Simulation summary

When CdV2O6 (space group Amm2) (on the lattice of ZnV2O6) is calculated with HSE, the calculated smallest direct gap is 3.434 eV.
We ran LDA on triclinic C₆H₁₂N₂S₄ (space group P-1) (under 4 GPa) (remark: doubtful: the gap is so narrow that the bands may be crossed or inverted) and found that its calculated smallest direct gap is 0.445 eV.